Formula & Space group & Functional & Result \\
\hline
LiGaGe2Si5As2(001) surface & P2_1/m & r²SCAN+rVV10 & surface ionization potential 3.24 eV \\
LaCoRu & Imma & r²SCAN & mean net atomic charge of La from Bader analysis 1.18 e; mean net atomic charge of Co from Bader analysis -0.30 e; mean net atomic charge of Ru from Bader analysis -0.88 e \\